First-principles data

AlSiCN [Pmn21, #31] / derived from a search for surface states (r²SCAN) (remark: may differ on a face or cut of like energy) / semi-local surface gap normalised to the bulk value, Eg,surf/Eg,bulk 100 %